Calculated properties

HSE06 run on monoclinic Al2In2NP2As (Pm, no. 6) (remark: doubtful: it includes the strain energy of another functional's geometry) finished: enthalpy of formation = -0.5 eV atom⁻¹
r2SCAN+rVV10 run on monoclinic Tl2AgPaTe4 (P2/m, no. 10) finished: enthalpy of formation = -0.5 eV atom⁻¹